formula	symmetry	case	method	BE relative to EF [eV]	shift in binding energy [eV]	initial-state contribution to the core-level shift [eV]	BE shift due to core-hole screening [eV]
Ni9SrP5	P63/mmc, #194	P 2p core electrons, reference: CoP, in space group 62	r²SCAN	129.09	-0.41	-0.49	0.08
Ta7AlN8	Fm-3m, #225	N 1s core electrons, reference: TiN, in space group 225	r²SCAN	398.00	0.83	0.80	0.03
InZr2N MAX phase	-	N 1s core electrons, reference: TiN, in space group 225	r²SCAN	397.57	0.40	0.40	0.00
AgPt2Sr5	I4/mcm, #140	Ag 3d core electrons, reference: silver, in space group 225	r²SCAN	368.40	0.10	0.18	-0.08
W5Si3	I4/mcm	W 4f core level, reference: tungsten, in space group 229	r²SCAN	31.35	-0.05	0.15	-0.20
SnV3	Pm-3n, #223	Sn 3d core electrons, reference: white tin, in space group 141	r²SCAN	484.70	-0.20	-0.48	0.28
Ti7AlN8	Fm-3m, #225	N 1s core electrons, reference: TiN, in space group 225	r²SCAN	397.15	-0.02	-0.12	0.10
In4Y3La	Pmma, #51	In 3d core electrons, reference: indium, in space group 139	r²SCAN	443.50	-0.40	-0.32	-0.08